Compound & Symmetry & Theory & Result \\
\hline
LuNiZn & Pnma & PBE & volume of the conventional unit cell 203.2 Å³; number of formula units Z 4 \\
monoclinic Al$_{2}$As$_{3}$GaInSb & Cm & SevenNet-l3i5+D3(BJ) (machine-learned potential) & unit-cell volume 415.0 Å³; number of formula units Z 2 \\
rhombohedral HfW$_{2}$C$_{2}$ (hafnium tungsten carbide) & R$\bar{3}$m & PET-MAD-S 1.6 (machine-learned potential) & unit cell volume (hexagonal axes) 184.6 Å³; number of formula units Z 3 \\
BiGaTe$_2$H$_2$ & #25 & PET-MAD-S 1.6 (machine-learned potential) & unit cell volume (6 atoms) 136.3 Å³ \\
orthorhombic gallium(II) oxide & Immm & HSE06 & cell volume V (8 atoms) 107.9 Å³; volume per atom 13.48 Å³ \\
rhombohedral Zn$_{2}$Ta$_{3}$NbN$_{8}$ (zinc tantalum niobium nitride) & R$\bar{3}$m & LDA & unit cell volume (hexagonal axes) 480.6 Å³; number of formula units Z 3; volume per atom 11.44 Å³ \\
tetragonal Cu$_{2}$GeMgTe$_{4}$ & I$\bar{4}$ & PET-MAD-S 1.6 (machine-learned potential) & unit cell volume (16 atoms) 455.4 Å³ \\
NiSe & R-3m & LDA & conventional cell volume (hexagonal axes) 198.7 Å³; number of formula units Z 6 \\